Computed values

We ran r²SCAN on Ba2Cu3Au (space group Fmmm) and found that its product of resistivity and electron mean free path along the least favourable axis is 27.2 ×10⁻¹⁶ Ω m². When W2RuB2 (space group Immm, orthorhombic) is calculated with r²SCAN, the product of resistivity and electron mean free path along the least favourable axis is 21.7 ×10⁻¹⁶ Ω m². We ran r²SCAN on Mg2Sn (magnesium stannide) (space group Pnma, orthorhombic) and found that its product of resistivity and electron mean free path along the least favourable axis is 43.8 ×10⁻¹⁶ Ω m². When Sr3Ag4Au4 (space group Immm, orthorhombic) is calculated with r²SCAN, the product of resistivity and electron mean free path along the least favourable axis is 34.8 ×10⁻¹⁶ Ω m². When La2Ni2Ga3 (space group C2/m, monoclinic) is calculated with r²SCAN, the product of resistivity and electron mean free path along the least favourable axis is 21.3 ×10⁻¹⁶ Ω m². We ran r²SCAN on HfZrTiNiPd3As4 (space group Pm, monoclinic) and found that its product of resistivity and electron mean free path along the least favourable axis is 343 ×10⁻¹⁶ Ω m². When SrPd2Sn2 (space group C2/m, monoclinic) is calculated with r²SCAN, the product of resistivity and electron mean free path along the least favourable axis is 19.3 ×10⁻¹⁶ Ω m². When Ce2Ni3BeSi4 (space group P-4m2, tetragonal) is calculated with r²SCAN, the product of resistivity and electron mean free path along the least favourable axis is 54.4 ×10⁻¹⁶ Ω m². When MoNiSi (space group P21/m, monoclinic) is calculated with r²SCAN, the product of resistivity and electron mean free path along the least favourable axis is 29.1 ×10⁻¹⁶ Ω m². We ran r²SCAN on Zr3Ru2 (space group P4/mmm, tetragonal) and found that its product of resistivity and electron mean free path along the least favourable axis is 32.9 ×10⁻¹⁶ Ω m². We ran r²SCAN on Ti2Ni9As (space group P4/mmm, tetragonal) and found that its product of resistivity and electron mean free path along the least favourable axis is 68.3 ×10⁻¹⁶ Ω m². When Ba3PtAg2 (space group P2/m, monoclinic) is calculated with r²SCAN, the product of resistivity and electron mean free path along the least favourable axis is 42.2 ×10⁻¹⁶ Ω m². When SrMg2Ni9 (space group R-3m, rhombohedral) is calculated with r²SCAN, the product of resistivity and electron mean free path along the least favourable axis is 17.6 ×10⁻¹⁶ Ω m² and the transport spin polarization P_t is 29 %. When HoPdSn (space group P-62m) is calculated with r²SCAN, the product of resistivity and electron mean free path along the least favourable axis is 36.0 ×10⁻¹⁶ Ω m². When TiCoGa (space group P-62m, hexagonal) is calculated with r²SCAN, the product of resistivity and electron mean free path along the least favourable axis is 33.3 ×10⁻¹⁶ Ω m² and the transport spin polarization P_t is 11 %. When CrIrPd2 (space group P4/mmm, tetragonal) is calculated with r²SCAN, the product of resistivity and electron mean free path along the least favourable axis is 7.35 ×10⁻¹⁶ Ω m². When SrCa2Mg2 (space group P4/mbm) is calculated with r²SCAN, the product of resistivity and electron mean free path along the least favourable axis is 25.8 ×10⁻¹⁶ Ω m². When Ti5Fe4Ni (space group P4/mmm) is calculated with r²SCAN, the product of resistivity and electron mean free path along the least favourable axis is 19.5 ×10⁻¹⁶ Ω m² and the transport spin polarization P_t is 46 %. When KEu2F8 (space group C2/m, monoclinic) is calculated with r²SCAN, the product of resistivity and electron mean free path along the least favourable axis is 301 ×10⁻¹⁶ Ω m² and the transport spin polarization P_t is 100 %. We ran r²SCAN on Y2Ni3AuSn4 (space group P-4m2, tetragonal) and found that its product of resistivity and electron mean free path along the least favourable axis is 18.2 ×10⁻¹⁶ Ω m². When Y3Rh9Ga3Si2 (space group P-62m, hexagonal) is calculated with r²SCAN, the product of resistivity and electron mean free path along the least favourable axis is 45.0 ×10⁻¹⁶ Ω m². We ran r²SCAN on La4CoNi3 (space group Pmm2, orthorhombic) and found that its product of resistivity and electron mean free path along the least favourable axis is 34.5 ×10⁻¹⁶ Ω m². We ran r²SCAN on La2Ru2Si2B (space group C2/m, monoclinic) and found that its product of resistivity and electron mean free path along the least favourable axis is 51.0 ×10⁻¹⁶ Ω m². When BaNi6Al12 (space group R-3m) is calculated with r²SCAN, the product of resistivity and electron mean free path along the least favourable axis is 27.5 ×10⁻¹⁶ Ω m².